the Y3Ru/a-ZrO2 interface was studied in r2SCAN with HSE06 band edges (remark: a learned potential made the glass; doubtful), where its hole barrier equals 4.391 eV.